At the DFT (PBEsol) level, O6Pb2SnTi [I4mm] (remark: doubtful: the cell and its end members may not have kept one structure) shows a ΔH_mix relative to PbTiO3 (P4mm) and PbSnO3 (P4mm) of 3.214 meV per atom.